First-principles data

[r2SCAN] Zr2ZnF11 in C2/c, No. 15: energy above hull = 80 meV/atom, cohesive energy = 4.98 eV/atom, density = 3.99 g/cm³
[r2SCAN+rVV10] AuClF in P-1, No. 2: energy above hull = 40 meV/atom, cohesive energy = 2.73 eV/atom, density = 7.48 g/cm³, formation energy with spin-orbit coupling = -0.733 eV/atom
[r2SCAN] Na4PuMo4O16 in I41/a: energy above hull = 0.0 meV/atom, cohesive energy = 5.40 eV/atom, density = 4.33 g/cm³, formation energy with spin-orbit coupling = -2.381 eV/atom
[r2SCAN+rVV10] BaSbSe2F in P-1, No. 2: energy above hull = 0.0 meV/atom, cohesive energy = 4.20 eV/atom, density = 5.35 g/cm³, formation energy with spin-orbit coupling = -1.939 eV/atom